DFT results

CoNiPt2Si4 in Pm was studied in MACE-MPA-0 (machine-learned potential), where its volume of the unit cell (8 atoms) equals 108.5 Å³. Within DFT (r2SCAN), AsNbNi in Pnma is found to have a volume of the unit cell of 169.6 Å³, a number of atoms in the cell of 12 and a volume per atom of 14.13 Å³. GaInMoNi12V in I4mm was studied in PET-OMat-S (machine-learned potential), where its volume of the unit cell equals 378.8 Å³, its number of formula units Z equals 2 and its volume per atom equals 11.84 Å³. Within r2SCAN+rVV10, AgAuI6Rb2 in C2/m is found to have a volume of the unit cell (20 atoms) of 782.2 Å³. ZrWC2 in P4/mmm was studied in DFT-PBEsol, where its volume of the unit cell (4 atoms) equals 45.02 Å³. Within vdW-DF-cx+U, AgBiMg in P6_3mc is found to have a volume of the unit cell of 146.0 Å³ and a number of formula units Z of 2. Within r2SCAN+rVV10, Tl3ErSb2S6 in C2/m is found to have a volume of the unit cell (24 atoms) of 609.6 Å³. Within r2SCAN+rVV10, DyAlO3 in Pnma is found to have a volume of the unit cell of 201.4 Å³ and a number of atoms in the cell of 20.